| compound | symmetry | method | result |
|---|---|---|---|
| ZrTi3Ni12 | P4/mmm, #123 | DFT-r2SCAN | plasma frequency 2.29 eV; rms electron group velocity at E_F 3.57 ×10⁵ m/s; ρλ 45.3 ×10⁻¹⁶ Ω m²; smallest principal plasma frequency 1.81 eV; plasma frequency along the direction where it is highest 2.50 eV; ρλ along the most favorable axis 38.1 ×10⁻¹⁶ Ω m² |
| Ba2CuSb3 | Fmmm, #69 | r2SCAN+rVV10 | plasma frequency 2.43 eV; rms electron group velocity at E_F 4.98 ×10⁵ m/s; ρλ 44.0 ×10⁻¹⁶ Ω m²; smallest principal plasma frequency 1.18 eV; plasma frequency along the direction where it is highest 2.96 eV; ρλ along the most favorable axis 32.3 ×10⁻¹⁶ Ω m² |
| CaPdBi | F-43m, #216 | r2SCAN+rVV10 | plasma frequency 4.66 eV; rms electron group velocity at E_F 5.40 ×10⁵ m/s; ρλ 13.3 ×10⁻¹⁶ Ω m² |
| Ba2SrNbO6 | P21/c, #14 | DFT-r2SCAN | plasma frequency 0.55 eV; rms electron group velocity at E_F 0.77 ×10⁵ m/s; ρλ 134 ×10⁻¹⁶ Ω m²; smallest principal plasma frequency 0.49 eV; plasma frequency along the direction where it is highest 0.62 eV; ρλ along the most favorable axis 108 ×10⁻¹⁶ Ω m² |
| TiVWAl | F-43m, #216 | DFT-r2SCAN | plasma frequency 2.24 eV; rms electron group velocity at E_F 3.18 ×10⁵ m/s; ρλ 32.7 ×10⁻¹⁶ Ω m²; degree of transport spin polarisation 8 % |
| Y3As2Se | Immm, #71 | DFT-r2SCAN | plasma frequency 4.14 eV; rms electron group velocity at E_F 7.89 ×10⁵ m/s; ρλ 23.3 ×10⁻¹⁶ Ω m²; smallest principal plasma frequency 3.79 eV; plasma frequency along the direction where it is highest 4.41 eV; ρλ along the most favorable axis 21.2 ×10⁻¹⁶ Ω m² |
| Hf2Rh3In | P-3m1, #164 | DFT-r2SCAN | plasma frequency 3.47 eV; rms electron group velocity at E_F 3.23 ×10⁵ m/s; ρλ 14.3 ×10⁻¹⁶ Ω m²; smallest principal plasma frequency 3.39 eV; plasma frequency along the direction where it is highest 3.63 eV; ρλ along the most favorable axis 12.9 ×10⁻¹⁶ Ω m² |
| Nb2PdGa | P4/mmm, #123 | DFT-r2SCAN | plasma frequency 5.85 eV; rms electron group velocity at E_F 5.83 ×10⁵ m/s; ρλ 9.23 ×10⁻¹⁶ Ω m²; smallest principal plasma frequency 4.80 eV; plasma frequency along the direction where it is highest 6.31 eV; ρλ along the most favorable axis 7.95 ×10⁻¹⁶ Ω m² |
| La12Co6Au | Im-3, #204 | DFT-r2SCAN | plasma frequency 1.96 eV; rms electron group velocity at E_F 2.11 ×10⁵ m/s; ρλ 30.1 ×10⁻¹⁶ Ω m²; degree of transport spin polarisation 5 % |
| SrAg4In2Al | R-3m, #166 | DFT-r2SCAN | plasma frequency 5.50 eV; rms electron group velocity at E_F 9.16 ×10⁵ m/s; ρλ 15.6 ×10⁻¹⁶ Ω m²; smallest principal plasma frequency 2.76 eV; plasma frequency along the direction where it is highest 6.45 eV; ρλ along the most favorable axis 11.7 ×10⁻¹⁶ Ω m² |
| Sr2Ga2Ge3 | Cmcm, #63 | DFT-r2SCAN | plasma frequency 3.72 eV; rms electron group velocity at E_F 6.08 ×10⁵ m/s; ρλ 23.5 ×10⁻¹⁶ Ω m²; smallest principal plasma frequency 2.93 eV; plasma frequency along the direction where it is highest 4.18 eV; ρλ along the most favorable axis 18.8 ×10⁻¹⁶ Ω m² |
| CaLaAu4 | I-4m2, #119 | DFT-r2SCAN | plasma frequency 3.55 eV; rms electron group velocity at E_F 5.19 ×10⁵ m/s; ρλ 23.3 ×10⁻¹⁶ Ω m²; smallest principal plasma frequency 3.34 eV; plasma frequency along the direction where it is highest 3.93 eV; ρλ along the most favorable axis 19.9 ×10⁻¹⁶ Ω m² |